Computed values

At the r2SCAN level, Y3IrIn5 [P-62m] shows a V_zz(Y) of 2.98 ×10²¹ V/m² and an asymmetry parameter η of the Y EFG tensor of 0.05.